First-principles data

We ran r²SCAN+rVV10 on NaTlBi$_{2}$ intermetallic (Fm$\bar{3}$m, cubic) and found that its integrated solar absorptance A$_{sol}$ of an optically flat surface is 27 %, its −Re(ε)/Im(ε) at a wavelength of 800 nm is 1.45 and its second-largest principal plasma energy ħω_p as a fraction of the largest is 1.